Simulation summary

gamma-pentaniobium trisilicide / GGA-PBE / unit-cell volume (Z = 2): 262.8 Å³
Bi3Te4 in R-3m / LDA / volume of the conventional unit cell (hexagonal axes, Z = 3): 681.7 Å³
CrNi in P4/mmm / GGA-PBEsol / unit cell volume: 21.46 Å³ / number of formula units Z: 1
hcp thallium / GGA-PBEsol / cell volume V (2 atoms): 57.18 Å³
Al3NbO20Ta2Ti4 in Cm / r²SCAN / conventional cell volume (60 atoms): 619.8 Å³
BaLaSb3TeTh2 in P4/mmm / r²SCAN / unit cell volume: 280.6 Å³ / number of atoms in the cell: 8
RhRu in I4_1/amd / r²SCAN / unit-cell volume (8 atoms): 108.9 Å³
Cl2CsHgNO3 in P6_3/mmc / MACE-MPA-0 (machine-learned potential) / volume of the conventional unit cell: 367.9 Å³ / number of atoms in the cell: 16